orthorhombic CaMnO<sub>3</sub>(010) contacted by tetragonal NbP(001) was studied in r²SCAN+rVV10 with HSE06 band edges (remark: this method failed a lab check: a barrier's change between two metals on one substrate), where its electron barrier equals -0.378 eV and its hole barrier equals 2.29 eV.